{"compound": "MoPt2Au2", "space_group": "P-3m1", "system": "ε_[1-100] = +2%, uniaxial", "method": "MACE-MPA-0 (machine-learned potential)", "remark": "without LO-TO splitting", "highest phonon wavenumber at q = 0 (without LO–TO splitting) [cm^-1]": 158}
{"compound": "K3NpTi2Se6", "space_group": "C2/m", "method": "r2SCAN+rVV10", "distance to the convex hull [meV atom⁻¹]": 28, "cohesive energy [eV per atom]": 4.35, "mass per unit volume [g/cm³]": 4.90, "spin-orbit-corrected formation energy per atom [eV per atom]": -1.515}
{"compound": "Sc5Co2Cu", "space_group": "I4/mcm", "method": "r2SCAN meta-GGA", "net magnetization [μB/atom]": 0.05}
{"compound": "MoF6", "space_group": "P-31m", "system": "at 0.5 GPa", "method": "DFT-LDA", "calculated minimum direct band gap [eV]": 4.207}
{"compound": "α-MgH2", "space_group": "P42/mnm", "method": "MACE-MPA-0 (a learned potential that was trained on PBE), at its own relaxed structure and not DFT's", "formation energy [eV per atom]": -0.17, "observed": "formation enthalpy = -75 kJ/mol (rutile-type, from dissociation enthalpy, standard pressure)"}
{"compound": "Li2Ta3N5", "space_group": "C2/m", "method": "r2SCAN meta-GGA", "atomic volume [A^3/atom]": 9.9}
{"compound": "Ag2BeSnTe4", "space_group": "I-42m", "method": "Boltzmann equation in r2SCAN", "proportion of κ_L due to wave-like phonon tunnelling at 300 K (Boltzmann equation, r2SCAN) [%]": 3.65, "average phonon broadening relative to mode frequency at 300 K from the BTE with the r2SCAN functional [%]": 2.72}
{"compound": "RaMn2F6", "space_group": "P-31m", "method": "HSE06 hybrid DFT", "calculated minimum vertical gap between the valence and conduction bands [eV]": 4.51, "calculated fundamental gap including spin–orbit effects [eV]": 4.33}
{"compound": "BeTe(110) covered by monoclinic Ga2O3(100)", "method": "r2SCAN+rVV10", "work of separation W_sep [J/m2]": 0.294, "shortest distance across the interface [angstrom]": 1.62, "interface dipole Δ [eV]": -0.551}
{"compound": "Hf2Ti3N4", "space_group": "P-3m1", "method": "r2SCAN meta-GGA", "electric field gradient V_zz at Hf [×10²¹ V/m²]": -2.20, "(V_xx − V_yy)/V_zz at the Hf site": 0.00, "Hf NQCC (absolute value) [MHz]": 179, "max. NQR freq. (Hf) [MHz]": 38.3}
{"compound": "RbI(100)/ZnAl2S4(100) interface", "method": "r2SCAN+rVV10 with HSE06 band edges", "VBO (RbI relative to ZnAl2S4) [eV]": 0.867, "CBO (RbI relative to ZnAl2S4) [eV]": 2.06}
{"compound": "PdCu6Zn2", "space_group": "C2/m", "method": "r2SCAN meta-GGA", "remark": "metallic, and in good metals electrons carry most of the heat", "B/G": 3.18, "longitudinal elastic wave velocity (v_l) [km/s]": 4.85, "S-wave velocity V_S [km/s]": 2.28, "average sound velocity [km/s]": 2.57, "Debye temperature (Θ_D) [K]": 331, "κ_ph,min [W/(m·K)]": 0.98}
{"compound": "Ru2NiAl3", "space_group": "P-3m1", "system": "+4.5% (0001) biaxial strain", "method": "DFT-LDA", "softest optical mode frequency at q = 0 (negative if unstable) [cm^-1]": 154.5}
{"compound": "ordered PtSe0.75S0.25", "space_group": "I-42m", "method": "GW (G₀W₀@HSE06)", "calculated band gap [eV]": 1.44}
{"compound": "CsNdO2(11-20) surface", "space_group": "P63/mmc", "system": "terminated by CsNdO2 over CsNdO2", "method": "r2SCAN meta-GGA", "surface formation energy [J/m2]": 0.74}
{"compound": "ordered In0.2Ga0.8As0.8P0.2", "space_group": "Imm2", "method": "TASK", "harmonic average of the effective mass of holes over crystal directions [m0]": 0.171}